First-principles data

compound & space group & method & result \\
\hline
TaNb3W2C3 & P3m1 & PET-MAD-S 1.6 (machine-learned potential) & volume per atom 13.5 Å3/atom \\
Cs3AcSb2O6 & P-3m1 & r2SCAN+rVV10 & electron effective mass 1.40 m₀ \\
CsAgSnBr4 & P21/m & r2SCAN+rVV10 & volume per atom 33.8 Å3/atom \\
Sc2CoAgC & P4/mmm & DFT-r2SCAN & average net Bader charge per Sc atom 1.64 e; average net Bader charge per Co atom -0.18 e; average net Bader charge per Ag atom -1.36 e; average net Bader charge per C atom -1.75 e \\